Simulation summary

Within r2SCAN meta-GGA, WPd12In3 [No. 123] is found to have an interband imaginary permittivity ε″ at 3 eV of 15 and an interband imaginary permittivity ε″ at 5 eV of 5.9.